Calculations on D022 Pt3V (-0.75% uniaxial strain along [110]) with HSE (remark: without LO-TO splitting) yield a highest optical phonon frequency at Γ of 215 cm^-1.